First-principles data

When ZrTi5N6 (C2/m) is calculated with PET-OMAD-S (machine-learned potential), the unit cell volume (Z = 2) is 233.8 Å³. When RDP (RbH2PO4) (I-42d) is calculated with revPBE, the unit-cell volume is 467.5 Å³, the number of formula units Z is 4 and the volume per atom is 14.61 Å³.